According to HSE06 hybrid DFT, Zn2GeTe4 (I-42m, No. 121) (+1.5% uniaxial deformation along [100]) has a theoretical bandgap energy of 1.36 eV.